Calculated properties

Boltzmann equation in the hybrid HSE06 gives orthorhombic LaGaO3 (Pnma) (temperature: 300) a mean lattice thermal conductivity at 300 K by the Boltzmann equation in HSE06 of 5.01 W/(m K), a lattice thermal conductivity in its worst direction at 300 K by the Boltzmann equation in HSE06 of 4.47 W/(m K), a ratio of the best direction's lattice thermal conductivity to the worst's at 300 K by the Boltzmann equation in HSE06 of 1.27, a mean width of the phonons, as a share of their frequency, at 300 K by the Boltzmann equation in HSE06 of 3.09 % and a share of the lattice thermal conductivity that is tunnelling between modes at 300 K by the Boltzmann equation in HSE06 of 11.72 %.